Formula & Symmetry & Case & Theory & Remark & Result & expt. \\
\hline
cubic Al₅Bi₃O₁₂ & Ia3̄d, no. 230 & - & r2SCAN meta-GGA & - & energy above hull 59 meV/atom; cohesive energy 5.46 eV/atom; density 6.86 g/cm³; formation energy with spin-orbit coupling -2.437 eV/atom & - \\
MgAl2O4 spinel & Fd-3m & Cu substituting for Al, 1 in 16 & r2SCAN meta-GGA & - & substitution energy 7.03 eV & - \\
orthorhombic Ga₃NP₂ & Imm2, no. 44 & -0.8% biaxial strain parallel to (001) & DFT-LDA & - & calculated smallest direct gap 0.292 eV & - \\
monoclinic Au₂KCs₃AsP & Pm, no. 6 & -1% biaxial strain parallel to (001) & DFT (PBEsol) & - & energy relative to the unstrained cell 0.364 meV/atom; mean in-plane stress, positive in tension -0.177 GPa & - \\
Fe13Pt3 & Amm2 & - & r2SCAN meta-GGA & - & shear modulus 64 GPa; Young's modulus 173 GPa & - \\
rhombohedral MoNb₄Ti₂Hf & R3m, no. 160 & (112̄0)-oriented surface & r2SCAN meta-GGA & - & surface energy 2.12 J/m2 & - \\
NH4NiGa2(PO4)3·2H2O & C2/c & - & r2SCAN+U & - & effective density of valence states at 300 K 1.8e+20 per cm³; distance to the next valence band of its spin 0.00 eV; distance to the valence top of the other spin 0.14 eV & - \\
zincochromite (Cr₂ZnO₄) & - & - & r2SCANh & - & lattice constant a 8.304 Å & a = 8.352 Å (zincochromite, spinel type) \\
Ga2SnI6 & R3 & sheet, 2 layers & HSE06+D3 & - & calculated smallest direct gap 2.893 eV & - \\
monoclinic CrMg₃I₈ & C2/m, no. 12 & - & r2SCAN+U+rVV10 & - & magnetisation 0.11 T & - \\
rhombohedral GaNi₂Ba & R3̄m, no. 166 & - & r2SCAN meta-GGA & - & colour CIELAB (L*) 75; colour CIELAB (a*) 0.00; colour CIELAB (b*) -2; colour CIELAB (C*) 2 & - \\
wolframite-type GaTaO4 & P2/c & (111) surface, ending in O over O and O, from the bulk band edges & HSE06 hybrid DFT & - & surface ionization energy 8.71 eV & - \\
monoclinic Co₃Fe & P2/m, no. 10 & - & r2SCAN meta-GGA & - & net moment 2.15 μB/atom & - \\
6H-SiC & P63mc & interstitial Si & r2SCAN with HSE06 band edges & further charges may be stable & zero phonon line (hole capture at charge +3) 1.63 eV; relaxation energy (hole capture at charge +3) 0.19 eV; mean phonon energy (hole capture at charge +3) 89 meV; lower bound on the Huang Rhys factor (hole capture at charge +3) 2.1; classical barrier to nonradiative capture (hole capture at charge +3) 2.80 eV; emission peak if radiative (hole capture at charge +3) 1.45 eV & - \\
tetragonal Al₄InRh₅ & P4/mmm, no. 123 & - & r2SCAN meta-GGA & - & superconducting temperature at other mu star (0.10) 0.00 K; superconducting temperature at other mu star (0.16) 0.00 K & - \\
trigonal Zn₄HgTe₅ & P3m1, no. 156 & - & MACE-MPA-0 (machine-learned potential) & - & lowest optical phonon at the zone centre (negative if imaginary) 14.56 cm⁻¹ & - \\
orthorhombic Ca₅Po₄Se & Immm, no. 71 & - & r2SCAN+rVV10 & - & hole mass (along a) 0.19 m_e; hole mass (along c) 0.76 m_e; hole mass (along b) 0.76 m_e & - \\
orthorhombic SnGa₂Se₄ & Cccm, no. 66 & p-type carriers & r2SCAN + spin-orbit coupling & - & highest power factor over relaxation time (300 K) 8.0 ×10¹⁰ W/(m K² s); highest power factor over relaxation time (600 K) 20 ×10¹⁰ W/(m K² s); highest power factor over relaxation time (900 K) 29 ×10¹⁰ W/(m K² s) & - \\
tetragonal Au₃CuTi₄ & P4mm, no. 99 & - & r2SCAN meta-GGA & - & absorption of a small sphere in water (400 to 700 nm) 13 μm²/μm³; absorption of a small sphere in water (700 to 1350 nm) 4.0 μm²/μm³ & - \\
monoclinic C₁₈H₁₃BrO₂S & P2₁, no. 4 & - & r2SCAN+rVV10 shifted to the HSE06 gap & - & refractive index at 589 nm (at 3° from a) 1.72; refractive index at 589 nm (along b) 2.01; refractive index at 589 nm (nearly perpendicular to the ab plane) 3.02 & - \\
rhombohedral LiSbS₂ & R3̄, no. 148 & - & r2SCAN meta-GGA & - & strongest infrared line 193 cm-1; strongest infrared line's intensity 931 km/mol; total infrared intensity 2279 km/mol; highest polar longitudinal frequency 369 cm-1 & - \\
monoclinic MoTiMgSe₄ & Cm, no. 8 & - & r2SCAN meta-GGA & - & shear modulus 38 GPa; Young's modulus 98 GPa & - \\
La3Ni4As4 & Immm & - & r2SCAN meta-GGA & - & energy of formation -1.05 eV/atom & - \\
Sc4RhCu2In & R-3m & - & r2SCAN meta-GGA & - & colour CIELAB (L*) 71; colour CIELAB (a*) 2; colour CIELAB (b*) 4; colour CIELAB (C*) 4 & - \\